[PBEsol] intermetallic Sr2MgZn in P4mm, #99: second-order elastic constant C13 = 17.08 GPa, second-order elastic constant C33 = 33.89 GPa, second-order elastic constant C44 = 11.72 GPa, directionally averaged bare plasma frequency = 3.673 eV, ħω_p,ab = 3.682 eV, c-axis Drude plasma frequency = 3.655 eV
[PBEsol] Au2NiSn in P4/mmm: second-order elastic constant C13 = 131.2 GPa, second-order elastic constant C33 = 176.4 GPa, second-order elastic constant C44 = 22.26 GPa, νH = 0.423, longitudinal wave velocity of the polycrystalline aggregate = 3.541 km s⁻¹, transverse acoustic velocity vT in polycrystalline form = 1.294 km s⁻¹